Computed values

We ran r2SCAN+rVV10, with independent particles on Ga4Bi3As in P-43m and found that its k (film, λ = 193 nm) is 2.23 and its film n at 193 nm is 0.85.

We ran PET-MAD-S 1.6+D3(BJ) (machine-learned potential) on Ba2SrS3 in P-3m1 and found that its elastic stiffness coefficient c44 is 38.58 GPa, its Poisson's ratio (Voigt–Reuss–Hill average) is 0.246, its longitudinal wave velocity of the polycrystalline aggregate is 4.643 km/s, its polycrystalline transverse sound velocity is 2.695 km/s and its Debye temperature from elastic constants is 284.2 K.

We ran r2SCAN meta-GGA on the (331) facet of ordered Hf0.5Ti0.5W2 in F-43m and found that its surface energy γ is 3.35 J/m².

We ran r2SCAN meta-GGA on Ti4Ga3 in P63/m and found that its spectral position of the reflectivity minimum is 620 nm and its dip reflectance is 51 %.

We ran r2SCAN meta-GGA on MgRhCuGa in F-43m and found that its intensity reflection coefficient at 450 nm is 33 %, its intensity reflection coefficient at 550 nm is 46 %, its intensity reflection coefficient at 633 nm is 56 % and its intensity reflection coefficient at 650 nm is 60 %.

We ran r2SCAN+rVV10 on Al3Ga4N4P3 in Imm2 (+4.5% uniaxial strain along [010]) and found that its a-axis length is 3.479 Å, its lattice constant b is 3.634 Å, its unit-cell edge length c is 32.76 Å, its ρ is 4.080 g cm⁻³, its mean NN distance is 2.088 Å and its minimum first-shell coordination distance d_min of P is 2.281 Å.

When Cu3Te2Se in Imm2 is calculated with r2SCAN+rVV10, the bulk modulus B is 69 GPa.

We ran HSE06 hybrid DFT on the (100) facet of Y2ScIn2 in P4/mbm (11.7 Å film) and found that its theoretical energy band gap is 0.00 eV.